Calculated properties

1. Y<sub>2</sub>Sc<sub>5</sub> in C2/m, monoclinic: r²SCAN total magnetic moment 0.00 μB/formula unit
2. Ti<sub>6</sub>NbC in P-3m1, trigonal: r²SCAN total spin moment 0.00 μB/formula unit
3. fergusonite LuNbO<sub>4</sub>: r²SCAN+rVV10 total spin moment per formula unit 0.00 μB
4. RbLiSbCl6 in P312: r²SCAN+rVV10 net magnetic moment 0.00 μB per formula unit
5. Ca3Fe5GaAs6 in P1: r²SCAN magnetic moment per formula unit 0.00 μB
6. LaMg in Fd-3m: r²SCAN total magnetic moment per formula unit 0.97 μB
7. In<sub>2</sub>Ga<sub>2</sub>TeSe<sub>3</sub>Cl<sub>4</sub> in P1, triclinic: HSE magnetic moment per formula unit 0.00 μB
8. Sc<sub>3</sub>NiC<sub>4</sub> in Immm, orthorhombic: r²SCAN total magnetic moment 0.00 μB per formula unit
9. RuSF<sub>2</sub> in P2<sub>1</sub>/c, monoclinic: r²SCAN+rVV10 (remark: the magnetic order is undecided) total spin moment 0.13 μB/formula unit
10. NaPb<sub>2</sub>Sn<sub>2</sub> in C2/m, monoclinic: r²SCAN+rVV10 magnetic moment 0.00 μB per formula unit
11. SrCaMn<sub>2</sub>O<sub>5</sub> in Pmmm, orthorhombic: GGA-PBE (remark: another spin order may be lower) net moment 6.87 μB per formula unit
12. C15 ZrFe2 in Fd-3m: MS2 total spin moment 3.11 μB/formula unit
13. FeNi in Pmma, orthorhombic: GGA-PBEsol total magnetic moment 3.15 μB/formula unit
14. HfVO<sub>4</sub> in P2<sub>1</sub>2<sub>1</sub>2, orthorhombic: r²SCAN (remark: another spin order may be lower) total spin moment per formula unit 1.00 μB
15. Mo<sub>4</sub>Si in R-3m, rhombohedral: r²SCAN net moment 0.00 μB/formula unit
16. SrZnCl<sub>4</sub> in I4<sub>1</sub>/a, tetragonal: r²SCAN+rVV10 total spin moment per formula unit 0.00 μB
17. Ca3PoO6 in R-3: r²SCAN net magnetic moment 0.00 μB per formula unit
18. NiHg<sub>3</sub> in P-3m1, trigonal: r²SCAN net magnetic moment per formula unit 0.00 μB
19. Lu<sub>3</sub>CuS<sub>5</sub> in P2/m, monoclinic: r²SCAN+rVV10 net magnetic moment 0.00 μB/formula unit
20. CsWOF<sub>5</sub> in Imm2, orthorhombic: r²SCAN+rVV10 magnetic moment 0.00 μB per formula unit
21. PbF<sub>4</sub> in I4<sub>1</sub>/amd, tetragonal: r²SCAN+rVV10 net magnetic moment 0.00 μB per formula unit
22. BiCuOTe in P4/nmm, tetragonal: HSE total spin moment per formula unit 0.00 μB
23. Zr<sub>4</sub>NbC<sub>4</sub> in I4/m, tetragonal: GGA-PBEsol total spin moment 0.00 μB/formula unit
24. BaFeTe3 in Pca21: r²SCAN net moment 0.00 μB per formula unit